Computed values

formula & symmetry & system & theory & remark & result \\
\hline
Sr2P3 & P21/c & - & r²SCAN+rVV10 & - & average Bader volume of Sr 19.2 Å^3; average Bader volume of P 28.1 Å^3 \\
silver(I) permanganate & #88 & - & r²SCAN & - & enthalpy of formation -0.96 eV atom⁻¹ \\
orthorhombic CaTiO3 & Pnma & La on Ca's site, in the growth that favours it most & r²SCAN with HSE06 band edges & further charges may be stable; By its imaginary polar vibration the perfect crystal would distort at 0 K, and these numbers are for the undistorted form & formation energy for E$_{F}$ in the middle of the band gap -1.76 eV \\
RhRu$_{3}$ & #25 & - & r²SCAN+rVV10 & - & atomic volume 13.4 Å3/atom \\
AsRhY & #189 & - & r²SCAN & - & average Y Bader charge 1.69 e; average Rh Bader charge -0.65 e; average As Bader charge -1.04 e \\
AlGe$_{4}$Ru$_{5}$ & #123 & - & r²SCAN & - & shear modulus 66.6 GPa; Young's modulus of elasticity 182 GPa; Poisson coefficient 0.37; D$_{calc}$ 10.1 g/cm3; incompressibility K 233 GPa; universal anisotropy factor A$_{U}$ 3.4 \\
olivine magnesium orthogermanate & - & substitutional aluminum impurity at the magnesium site, 4c site (0.22, 0.25, 0.49), most favorable growth conditions for this defect & r²SCAN with HSE06 band edges & further charges may be stable & defect formation energy ΔH$_{D}$,q (q = +1, E$_{F}$ = E$_{V}$) -2.81 eV; defect formation energy ΔH$_{D}$,q (q = -1, E$_{F}$ = E$_{V}$) 7.66 eV \\
Ru7Co & Fm-3m & -0.8% biaxial strain in the (001) plane & TASK & - & density of states within about 0.2 eV of the Fermi energy 0.977 states/eV per atom \\
Co$_{2}$ErZr & #38 & - & MACE-MPA-0 (machine-learned potential) & - & enthalpy of formation -0.24 eV atom⁻¹ \\
Hf2TiPd2Al5 & P4/mbm & - & r²SCAN & - & average Bader volume of Hf 15.8 Å^3; average Bader volume of Ti 13.7 Å^3; average Bader volume of Pd 26.1 Å^3; average Bader volume of Al 14.1 Å^3 \\
Cu$_{3}$Mg$_{4}$ & #139 & - & r²SCAN & - & N_3d(E$_{F}$) of Cu in states/(eV·Cu atom) 0.056 \\
Sc2Co3Si & P63/mmc & - & r²SCAN & - & incompressibility 137 GPa \\
anti-ThCr2Si2-type BiHo$_{2}$O$_{2}$ & - & - & r²SCAN & - & main component V$_{zz}$ of the EFG tensor at Bi -81.9 ×10²¹ V/m²; Bi quadrupolar asymmetry parameter η$_{Q}$ 0.00; magnitude of the Bi quadrupole coupling constant 836 MHz; highest-frequency Bi NQR line 139 MHz; main component V$_{zz}$ of the EFG tensor at O 1.05 ×10²¹ V/m²; O quadrupolar asymmetry parameter η$_{Q}$ 0.00 \\
Cu$_{5}$InO$_{4}$ & #60 & - & r²SCAN & - & magnetic moment 0.00 μB per atom \\
Hg$_{3}$I$_{3}$Sb & #6 & - & PBEsol & - & enthalpy of formation -0.32 eV atom⁻¹ \\
Ge$_{4}$MnS$_{5}$ & #79 & using the MnGe$_{4}$Se$_{5}$ cell parameters & HISS & - & calculated VBM–CBM gap 1.91 eV \\
C$_{2}$HgN$_{2}$O$_{2}$ & #64 & at a pressure of 3 GPa & HSE06+BSE & - & E$_{B}$ of the lowest-lying direct exciton 1.276 eV; BSE refractive index at 589 nm 2.008 \\
F$_{2}$O$_{3}$WZn & #63 & - & r²SCAN & has imaginary modes; without LO-TO splitting & highest-frequency Γ mode without LO–TO splitting 1016 cm⁻¹ \\
EuTiO3 & I4/mcm & - & r²SCAN & - & density of electronic states at ε$_{F}$ 0.26 per eV per atom \\
HfSbTe & #71 & (100) surface, 3.8 Å slab & PBEsol & - & surface ionization potential (IP) 4.29 eV \\
Ba$_{2}$S$_{2}$Te$_{2}$Ti & #139 & - & LDA & - & enthalpy of formation -1.86 eV atom⁻¹ \\
Li$_{2}$S$_{3}$Sn & #15 & - & r²SCAN & - & mass of sulfur liberated in step 1 relative to initial sample mass 7.0 % \\
Bi$_{2}$GaMg & #123 & - & r²SCAN+rVV10 & - & magnitude of the Ga quadrupole coupling constant 6.68 MHz; highest-frequency Ga NQR line 3.34 MHz; main component V$_{zz}$ of the EFG tensor at Bi 26.7 ×10²¹ V/m²; Bi quadrupolar asymmetry parameter η$_{Q}$ 0.00; magnitude of the Bi quadrupole coupling constant 273 MHz; highest-frequency Bi NQR line 45.4 MHz \\
GeTeY & #129 & - & TM & - & atomic volume 24.5 Å3/atom \\
Au2GeMoO6 & P21/m & - & r²SCAN & - & enthalpy of formation -1.27 eV atom⁻¹ \\
Zr2TiIr3BiSb2 & I-4m2, no. 119 & gap: G0W0, wavelength: 365, period: 100, width: 30, height: 150 & Meep, on r²SCAN with the gap of G₀W₀@r²SCAN & - & polarization extinction ratio (PER) of the wire grid at 365 nm 46.1 dB; WGP transmittance at 365 nm 61 % \\
HgMgS$_{4}$Zn$_{2}$ & #82 & - & DD-r²SCANH with spin-orbit coupling & - & calculated VBM–CBM gap 3.06 eV \\
H$_{2}$MnSe$_{2}$ & #12 & - & r²SCAN+rVV10 & - & density of electronic states at ε$_{F}$ 0.087 per eV per atom \\
Cd$_{3}$S$_{2}$Te$_{2}$Zn & #6 & - & HSE06 & - & calculated VBM–CBM gap 1.12 eV \\
C$_{2}$H$_{2}$Cu$_{3}$I$_{2}$N$_{3}$ & #13 & - & r²SCAN+rVV10 & - & electron m* (∥ a) 1.4 m0; electron effective mass m$_{e}$* along the b direction 1.8 m0; electron effective mass perpendicular to the ab plane 27 m0 \\
BiLi$_{2}$O$_{6}$Ta & #146 & (0001)-plane biaxial strain: +1.5% & PBEsol & - & total energy per atom referenced to zero strain 3.174 meV per atom; mean biaxial stress (tension positive) 3.020 GPa \\
InMgSn$_{4}$ & #14 & - & r²SCAN & - & ε″ (interband, 0.5 eV) 210; ε″ (interband, 0.75 eV) 105; ε″ (interband, 1 eV) 73; ε″ (interband, 1.25 eV) 57; ε″ (interband, 1.5 eV) 41; ε″ (interband, 2 eV) 23 \\